Calculations on Np₂YCN₂ (P4/nmm) with r2SCAN meta-GGA (remark: the magnetic order is undecided) yield a largest local moment of 2.91 μB. Calculations on BaTeBr₆ (R3̄) with rev-vdW-DF2 yield a ρ of 4.85 g/cc and an energy above the convex hull of competing phases of 44 meV atom⁻¹. Calculations on AlNaSe₂ (Pna2₁) with r2SCAN meta-GGA yield a theoretical minimum vertical gap between the valence and conduction bands of 3.48 eV. With r2SCAN meta-GGA, we obtain for hcp hafnium (P6₃/mmc) ([11̄00]–[112̄0] shear strain: +2.25%) (remark: without LO-TO splitting) a highest-frequency Γ mode without LO–TO splitting of 94 1/cm. Calculations on Cr₄InLiO₈ (F4̄3m) with r2SCAN meta-GGA yield a largest local moment of 2.39 μB, a volume magnetization μ_0M of 0.00 T and an energy gain of the FM state over the most stable alternative spin configuration of -27 meV per magnetic atom. With r²SCAN+D3(BJ), we obtain for BeBr2 (Ibam) (+1.5% uniaxial strain along [001]) a theoretical smallest direct gap of 6.116 eV. With r2SCAN meta-GGA, we obtain for MnPd3Al2 (P-3m1) a ρ of 8.19 g/cc, an E_coh per atom of 4.56 eV/atom and a DOS at E_F of 0.375 per eV per atom. Calculations on ZnMgTe₂ (P4̄m2) (-0.5% isotropic strain within the (001) plane) with PET-OMAD-S (machine-learned potential) yield a V/N of 30.5 Å³/atom. With r2SCAN meta-GGA, we obtain for NbC (niobium carbide) (P6₃/mmc) (in the NbN lattice) a (ρλ)_ab of 10.13 10⁻¹⁶ Ω m², a bulk resistivity × MFP, c direction of 5.209 10⁻¹⁶ Ω m², a ν_VRH of 0.341, a longitudinal wave speed c_L in a polycrystal of 8.175 km s⁻¹, a polycrystalline transverse sound velocity of 4.014 km s⁻¹ and a Debye temperature from elastic constants of 609.9 K. Experimentally, unstrained NbC (Fm-3m) has a Poisson's ratio of 0.229 and a Debye temperature of 761 K (calorimetric, per gram-atom basis, average or preferred value, low-temperature heat capacity). With DFT (PBEsol), we obtain for OsO₂ (osmium dioxide) (P4₂/mnm) (+3% isotropic strain within the (001) plane) a unit cell dimension a of 4.588 angstrom, a lattice parameter c of 3.109 angstrom, a ρ of 11.28 g/cc, an avg. NN distance r_NN of 1.980 angstrom, a shortest Os–X distance (X in the first shell) of 1.980 angstrom and a distance from Os to its farthest first-shell neighbor of 2.004 angstrom. Experimentally, unstrained OsO2 (P42/mnm) has a density of 11.37 g/cm³ (single crystal). Experimentally, unstrained OsO2 (tetragonal, P42/mnm) has a = 4.51, c = 3.19 Å. Calculations on Cs4Zn2TeS3 (Pmc21) with HSEsol yield a theoretical band gap of 3.24 eV. Calculations on AcLiSb₂Se (Cm) with r²SCAN+rVV10 yield a magnetic moment of 0.00 μB per atom.